La₃V₂N₆ (I4/mmm) was studied in r2SCAN, where its mean linear expansion coefficient α at 1000 K equals 10.2 10⁻⁶/K and its mean linear expansion coefficient α at 1300 K equals 10.3 10⁻⁶/K.
Within r2SCAN, Ag₂Zn₂O₅ (P2₁/c) is found to have a ρ_calc of 6.44 g cm⁻³, a formation energy ΔE_cp relative to the most competing phases of 63 meV atom⁻¹ and a cohesion energy of 3.28 eV per atom.
RbLiBeTe2 (I-4m2) was studied in r²SCAN+rVV10, where its atomic volume equals 26.9 Å³ per atom.
Within r2SCAN, BaPt₂In (P6₃/mmc) is found to have an average partial charge on barium by Bader partitioning of 1.33 e, an average partial charge on platinum by Bader partitioning of -0.96 e and an average partial charge on indium by Bader partitioning of 0.58 e.